Computed values

Ca6 N1 P2 S1 (space group P2_1/c, monoclinic) was studied in r2SCAN, where its Drude plasma frequency equals 0.68 eV, its square root of the mean-square Fermi velocity equals 1.66 ×10⁵ m/s, its product of resistivity and mean free path equals 188 ×10⁻¹⁶ Ω m², its smallest principal plasma frequency equals 0.53 eV, its max. plasma freq. equals 0.86 eV and its resistivity–mean free path product along the best axis equals 118 ×10⁻¹⁶ Ω m².
Fe1 Ni12 Si3 (space group P4/mmm, tetragonal) was studied in r2SCAN, where its Drude plasma frequency equals 2.21 eV, its square root of the mean-square Fermi velocity equals 1.92 ×10⁵ m/s, its product of resistivity and mean free path equals 25.5 ×10⁻¹⁶ Ω m², its smallest principal plasma frequency equals 1.57 eV, its max. plasma freq. equals 2.47 eV and its resistivity–mean free path product along the best axis equals 21.7 ×10⁻¹⁶ Ω m².
ScHf2Fe (space group Cmcm) was studied in r2SCAN, where its Drude plasma frequency equals 2.16 eV, its square root of the mean-square Fermi velocity equals 1.98 ×10⁵ m/s, its product of resistivity and mean free path equals 22.6 ×10⁻¹⁶ Ω m², its smallest principal plasma frequency equals 1.35 eV, its max. plasma freq. equals 3.18 eV and its resistivity–mean free path product along the best axis equals 11.2 ×10⁻¹⁶ Ω m².
Within r²SCAN+U, F1 Mn4 O7 (space group P2_1, monoclinic) is found to have a Drude plasma frequency of 0.48 eV, a square root of the mean-square Fermi velocity of 1.31 ×10⁵ m/s, a product of resistivity and mean free path of 310 ×10⁻¹⁶ Ω m², a smallest principal plasma frequency of 0.45 eV, a max. plasma freq. of 0.54 eV and a resistivity–mean free path product along the best axis of 242 ×10⁻¹⁶ Ω m².
As2 Ba1 Cu2 La1 (space group P-3m1, trigonal) was studied in r2SCAN, where its Drude plasma frequency equals 2.34 eV, its square root of the mean-square Fermi velocity equals 2.89 ×10⁵ m/s, its product of resistivity and mean free path equals 28.3 ×10⁻¹⁶ Ω m², its smallest principal plasma frequency equals 0.69 eV, its max. plasma freq. equals 2.82 eV and its resistivity–mean free path product along the best axis equals 19.7 ×10⁻¹⁶ Ω m².
Fe1 O4 Rh1 (space group P2_1/c, monoclinic) was studied in r²SCAN+U, where its Drude plasma frequency equals 1.55 eV, its square root of the mean-square Fermi velocity equals 1.85 ×10⁵ m/s, its product of resistivity and mean free path equals 41.0 ×10⁻¹⁶ Ω m², its smallest principal plasma frequency equals 1.29 eV, its max. plasma freq. equals 1.89 eV and its resistivity–mean free path product along the best axis equals 30.4 ×10⁻¹⁶ Ω m².
Ge2 Nb2 Sc1 Y1 (space group P4mm, tetragonal) was studied in r2SCAN, where its Drude plasma frequency equals 3.50 eV, its square root of the mean-square Fermi velocity equals 5.19 ×10⁵ m/s, its product of resistivity and mean free path equals 22.8 ×10⁻¹⁶ Ω m², its smallest principal plasma frequency equals 2.37 eV, its max. plasma freq. equals 3.95 eV and its resistivity–mean free path product along the best axis equals 18.9 ×10⁻¹⁶ Ω m².
La1 Ni8 Si3 (space group C2/c, monoclinic) was studied in r2SCAN, where its Drude plasma frequency equals 2.21 eV, its square root of the mean-square Fermi velocity equals 1.92 ×10⁵ m/s, its product of resistivity and mean free path equals 20.7 ×10⁻¹⁶ Ω m², its smallest principal plasma frequency equals 1.97 eV, its max. plasma freq. equals 2.41 eV and its resistivity–mean free path product along the best axis equals 18.2 ×10⁻¹⁶ Ω m².